DFT results

| formula | space group | functional | ε″ (interband, 3 eV) | ε″ (interband, 5 eV) |
|---|---|---|---|---|
| tetragonal Ta3Fe | P4/mmm | DFT (r2SCAN) | 18 | 12 |